revPBE predicts that Al2PSb [R3m, no. 160] has a volume of the unit cell (hexagonal axes, 12 atoms) of 308.0 Å³. PBE+U gives Zn4CrGaO7 (zinc chromium gallium oxide) [P6_3/mmc, no. 194] a cell volume V (Z = 2) of 304.5 Å³ and a volume per atom of 11.71 Å³. EAM (force field) predicts that TiMo2Ni9 intermetallic [R3m, no. 160] has a cell volume (hexagonal axes) of 430.9 Å³, a number of atoms in the cell of 36 and a volume per atom of 11.97 Å³. PET-OMAD-S (machine-learned potential) predicts that Sc7GaN8 (scandium gallium nitride) [Cmmm, no. 65] has a unit cell volume of 350.0 Å³ and a number of formula units Z of 2. DFT (PBEsol) gives MoO2 [Fd-3m] a cell volume (Z = 16) of 534.5 Å³ and a volume per atom of 11.13 Å³. HSE06 hybrid DFT predicts that Ge3Sn5 [R3m, no. 160] has a unit cell volume (hexagonal axes) of 734.2 Å³ and a number of atoms in the cell of 24. r2SCAN+rVV10 predicts that CeOF2 [P63/mmc] has a volume of the conventional unit cell (Z = 2) of 95.20 Å³. r2SCAN+rVV10 predicts that HoTeF [R-3m, no. 166] has a volume of the unit cell (hexagonal axes, Z = 6) of 452.3 Å³ and a volume per atom of 25.13 Å³.